DFT results

HfZrAsP in P-6m2 / DFT (r2SCAN) / formation energy relative to the convex hull: 0.0 meV per atom / cohesive energy E_c: 6.00 eV/atom / electronic density of states at the Fermi level N(E_F): 0.25 per eV per atom / γ_band: 2.36 mJ/(mol K²) / mass per unit volume: 8.17 g/cm^3 / formation enthalpy with spin-orbit coupling: -1.428 eV/atom
MnSeAt in Pmmn / r2SCAN+rVV10 / formation energy relative to the convex hull: 46 meV per atom / electronic density of states at the Fermi level N(E_F): 0.57 per eV per atom / γ_band: 4.02 mJ/(mol K²) / mass per unit volume: 6.54 g/cm^3 / formation enthalpy with spin-orbit coupling: -0.561 eV/atom
CaY2CuAu2In3 in Amm2 / DFT (r2SCAN) / formation energy relative to the convex hull: 0.0 meV per atom / cohesive energy E_c: 3.87 eV/atom / electronic density of states at the Fermi level N(E_F): 0.45 per eV per atom / γ_band: 9.54 mJ/(mol K²) / mass per unit volume: 8.45 g/cm^3 / formation enthalpy with spin-orbit coupling: -0.749 eV/atom
SrLaB12 in Fm-3m / DFT (r2SCAN) / formation energy relative to the convex hull: 0.0 meV per atom / cohesive energy E_c: 6.30 eV/atom / electronic density of states at the Fermi level N(E_F): 0.07 per eV per atom / γ_band: 2.4 mJ/(mol K²) / mass per unit volume: 4.09 g/cm^3